First-principles data

Q: What does r²SCAN+rVV10 give for triclinic Tb₁₀B₂Br₁₅ in P1̄, triclinic?
A: The states at the Fermi level is 0.30 per eV per atom.

Q: What does r²SCAN+rVV10 give for cubic Pb₄Bi₃ in I4̄3d, cubic?
A: The energy of formation is 0.0 eV/atom.

Task: estimate the r2SCAN result for a-Mo₀.₅₄Fe₀.₄P₀.₀₆ (remark: a learned potential made the glass; some cells are partly ordered).
Answer: density 9.02 g/cm³

Q: What does r2SCAN give for a neutral Sc vacancy in Sc11Ge10 in I4/mmm (site 16n at 0 0.33 0.4, Sc-rich)?
A: The defect formation energy is 2.5 eV.

Q: What does r2SCAN give for an orthorhombic GdGa(110) slab in Cmcm, orthorhombic (Gd termination above Ga)?
A: The moment within spheres of topmost atoms (Gd) is 7.30 μB.

Q: What does r2SCAN give for orthorhombic LaMg₁₀Zn₂ in Fmmm, orthorhombic?
A: The elastic constant (C11) is 77.7 GPa, the elastic constant (C12) is 27.0 GPa, the elastic constant (C13) is 24.1 GPa, the elastic constant (C22) is 82.4 GPa, the elastic constant (C23) is 26.3 GPa and the elastic constant (C33) is 89.1 GPa.

Q: What does r²SCAN+rVV10 give for zircon-type NbBO₄?
A: The energy of formation is -2.9 eV/atom.

Task: estimate the r2SCAN result for tetragonal Nb₃PdAg in I4mm, tetragonal.
Answer: volume 17 Å³/atom

Q: What does r²SCAN+rVV10 give for rhombohedral SbSiSe₃ in R3̄, rhombohedral?
A: The mean Bader basin volume (Sb) is 22.6 Å³, the mean Bader basin volume (Si) is 10.8 Å³ and the mean Bader basin volume (Se) is 32.9 Å³.

Task: estimate the r²SCAN with spin–orbit coupling result for electrons in Ba4CaF10 in I4/m.
Answer: Seebeck coefficient at 300 K (doping 1e+18 per cm³) -416 μV/K, Seebeck coefficient at 300 K (doping 1e+19 per cm³) -225 μV/K, Seebeck coefficient at 300 K (doping 1e+20 per cm³) -83 μV/K and Seebeck coefficient at 300 K (doping 1e+21 per cm³) -38 μV/K

Task: estimate the r²SCAN+rVV10 result for orthorhombic CaAgBi in Pnma, orthorhombic.
Answer: field gradient Vzz (Ca) 0.66 ×10²¹ V/m², field gradient's asymmetry (Ca) 0.43, quadrupole coupling size (Ca) 0.649 MHz, highest NQR line (Ca) 0.136 MHz, field gradient Vzz (Ag) -1.93 ×10²¹ V/m² and field gradient's asymmetry (Ag) 0.47

Task: estimate the r2SCAN result for tetragonal SrAgO₂ in P4/mmm, tetragonal.
Answer: interband ε2 (3 eV) 1.4 and interband ε2 (5 eV) 2.6

Q: What does PBEsol give for MnIr2Al3 in P4/mmm (remark: without LO-TO splitting)?
A: The top optical phonon is 425 cm-1.

Task: estimate the HSE06 with spin–orbit coupling result for conduction-band electrons in orthorhombic Sr₃SiO in Imma, orthorhombic.
Answer: Seebeck coefficient at 900 K (doping 1e+18 per cm³) -192 μV/K, Seebeck coefficient at 900 K (doping 1e+19 per cm³) -326 μV/K and Seebeck coefficient at 900 K (doping 1e+20 per cm³) -160 μV/K

Task: estimate the r2SCAN result for triclinic Ag₄Ga₂Al in P1̄, triclinic.
Answer: width of hyperbolic range 0.00 eV and mean interband ε2 from 800 to 2500 nm 53

Q: What does r2SCAN give for SrBiTeO6 in P-31c (remark: has imaginary modes; may be too low, without LO-TO splitting)?
A: The highest phonon frequency is 670 cm-1.